DFT results

amorphous In52Sn48 oxide
functional: r2SCAN+rVV10
remark: a learned potential made the glass
Cahill-Pohl minimum thermal conductivity at 300 K: 0.92 W/(m K)
Cahill-Pohl minimum thermal conductivity at high temperature: 1.0 W/(m K)
longitudinal speed of sound: 5.08 km/s
transverse speed of sound: 2.56 km/s

non-crystalline CaO-Al2O3-SiO2 (30 mol% CaO and 10 mol% Al2O3, balance SiO2)
functional: r2SCAN+rVV10
remark: a learned potential made the glass
Cahill-Pohl minimum thermal conductivity at 300 K: 1.1 W/(m K)
Cahill-Pohl minimum thermal conductivity at high temperature: 1.3 W/(m K)
longitudinal speed of sound: 5.99 km/s
transverse speed of sound: 3.38 km/s

non-crystalline Al-Mg-O-N (cation ratio Al:Mg = 53:47, N/(N+O) = 0.09)
functional: r2SCAN+rVV10
remark: a learned potential made the glass
Cahill-Pohl minimum thermal conductivity at 300 K: 1.4 W/(m K)
Cahill-Pohl minimum thermal conductivity at high temperature: 1.7 W/(m K)
longitudinal speed of sound: 7.58 km/s
transverse speed of sound: 4.16 km/s

non-crystalline silicon aluminum phosphorus oxide (Al/(Si+Al+P) = 0.1, P/(Si+Al+P) = 0.06)
functional: r2SCAN+rVV10
remark: a learned potential made the glass; the cells have voids
Cahill-Pohl minimum thermal conductivity at 300 K: 1.0 W/(m K)
Cahill-Pohl minimum thermal conductivity at high temperature: 1.2 W/(m K)
longitudinal speed of sound: 5.84 km/s
transverse speed of sound: 3.46 km/s

non-crystalline indium silicon oxide (Si/(In+Si) = 0.16)
functional: r2SCAN+rVV10
remark: a learned potential made the glass
Cahill-Pohl minimum thermal conductivity at 300 K: 0.90 W/(m K)
Cahill-Pohl minimum thermal conductivity at high temperature: 1.0 W/(m K)
longitudinal speed of sound: 4.99 km/s
transverse speed of sound: 2.50 km/s

non-crystalline YHfO (atomic ratio Y:Hf:O = 18.2:18.2:63.6)
functional: r2SCAN+rVV10
remark: a learned potential made the glass
Cahill-Pohl minimum thermal conductivity at 300 K: 0.90 W/(m K)
Cahill-Pohl minimum thermal conductivity at high temperature: 1.0 W/(m K)
longitudinal speed of sound: 4.94 km/s
transverse speed of sound: 2.61 km/s

non-crystalline Sn-In-O (cation ratio Sn:In = 58:42)
functional: r2SCAN+rVV10
remark: a learned potential made the glass
Cahill-Pohl minimum thermal conductivity at 300 K: 0.92 W/(m K)
Cahill-Pohl minimum thermal conductivity at high temperature: 1.0 W/(m K)
longitudinal speed of sound: 5.06 km/s
transverse speed of sound: 2.58 km/s

amorphous Si89Mg11 oxide
functional: r2SCAN+rVV10
remark: a learned potential made the glass
Cahill-Pohl minimum thermal conductivity at 300 K: 1.1 W/(m K)
Cahill-Pohl minimum thermal conductivity at high temperature: 1.2 W/(m K)
longitudinal speed of sound: 5.92 km/s
transverse speed of sound: 3.58 km/s

amorphous Si90Sr10 oxide
functional: r2SCAN+rVV10
remark: a learned potential made the glass
Cahill-Pohl minimum thermal conductivity at 300 K: 0.97 W/(m K)
Cahill-Pohl minimum thermal conductivity at high temperature: 1.1 W/(m K)
longitudinal speed of sound: 5.53 km/s
transverse speed of sound: 3.26 km/s

non-crystalline TiAlTaOx (Ti:Al:Ta = 59:29:12)
functional: r2SCAN+rVV10
remark: a learned potential made the glass
Cahill-Pohl minimum thermal conductivity at 300 K: 1.2 W/(m K)
Cahill-Pohl minimum thermal conductivity at high temperature: 1.4 W/(m K)
longitudinal speed of sound: 6.30 km/s
transverse speed of sound: 3.31 km/s

non-crystalline In–Se (11 at.% In and 89 at.% Se)
functional: r2SCAN+rVV10
remark: a learned potential made the glass; its conductivities tend to be high
Cahill-Pohl minimum thermal conductivity at 300 K: 0.25 W/(m K)
Cahill-Pohl minimum thermal conductivity at high temperature: 0.25 W/(m K)
longitudinal speed of sound: 2.14 km/s
transverse speed of sound: 1.15 km/s

amorphous In64Zn21Ga9Sn6 oxide
functional: r2SCAN+rVV10
remark: a learned potential made the glass
Cahill-Pohl minimum thermal conductivity at 300 K: 0.92 W/(m K)
Cahill-Pohl minimum thermal conductivity at high temperature: 1.0 W/(m K)
longitudinal speed of sound: 5.10 km/s
transverse speed of sound: 2.56 km/s